Simulation summary

formula; space group; theory; result
ZrCu3; P6_3/mmc, no. 194; r2SCAN+SOC; "cell volume 115.8 Å³; number of formula units Z 2; volume per atom 14.47 Å³"
BaSr2Zn; I4/mmm, no. 139; HISS; cell volume (Z = 4) 732.3 Å³
Cd6GeTe8; F-43m, no. 216; r2SCAN+rVV10; "cell volume (Z = 4) 2029 Å³; volume per atom 33.82 Å³"
theta-dinickel silicide; P6_3/mmc, no. 194; GFN1-xTB (tight binding); "cell volume 76.25 Å³; number of formula units Z 2"
Ag2SbOF5; Imm2; hybrid DFT (HSE06); "cell volume (18 atoms) 356.2 Å³; volume per atom 19.79 Å³"
Cs3TeSe; P-6; r2SCAN+rVV10; cell volume (10 atoms) 468.5 Å³
Zn3Ta2O8; C2/c, no. 15; hybrid DFT (HSE06); "cell volume 643.2 Å³; number of atoms in the cell 52"
Sc2RuZn4; P4/nmm, no. 129; DFT (r2SCAN); "cell volume 223.9 Å³; number of formula units Z 2; volume per atom 15.99 Å³"
SnSi5C6; P3m1, no. 156; DFT (r2SCAN); cell volume (Z = 1) 134.8 Å³
SrSc2O4 (strontium scandate); Fd-3m, no. 227; DFT (r2SCAN); "cell volume 792.9 Å³; number of atoms in the cell 56"
Pb4S2SeTe; I-4m2; AM05; "cell volume 458.3 Å³; number of formula units Z 2"
InBNP; P3m1, no. 156; SCAN; "cell volume (4 atoms) 55.12 Å³; volume per atom 13.78 Å³"
ThSbTe; P4/nmm, no. 129; DFT (r2SCAN); "cell volume 181.7 Å³; number of formula units Z 2; volume per atom 30.28 Å³"
MgZn3Se3Te; P3m1; DFT-PBEsol; "cell volume 197.7 Å³; number of formula units Z 1"
Pt2Pd; P-3m1, no. 164; SevenNet-l3i5 (machine-learned potential); "cell volume 46.85 Å³; number of atoms in the cell 3"
GeSiO4; Cmmm, no. 65; DFT-PBEsol; "cell volume 103.5 Å³; number of formula units Z 2"
InGa; P-6m2, no. 187; DFT-PBEsol; "cell volume (2 atoms) 44.21 Å³; volume per atom 22.11 Å³"
HfWSiGe; P2_1/m, no. 11; optB88-vdW; "cell volume 133.8 Å³; number of formula units Z 2"
Al3PSe3; Pmn21; DFT (r2SCAN); "cell volume (Z = 2) 331.7 Å³; volume per atom 23.69 Å³"
RuRh5B4; C2/m; DFT (r2SCAN); "cell volume 222.0 Å³; number of formula units Z 2"
BaAg2Ga; P6_3/mmc, no. 194; DFT (r2SCAN); cell volume (Z = 2) 212.6 Å³
KSrBi2O6; I-42m; DFT (r2SCAN); "cell volume 300.2 Å³; number of atoms in the cell 20"
Mg3SbAs; Cmme; SCAN; cell volume (Z = 4) 516.3 Å³
Cs2HfI6 (cesium hafnium iodide); Fm-3m, no. 225; r2SCAN+rVV10; cell volume (Z = 4) 1553 Å³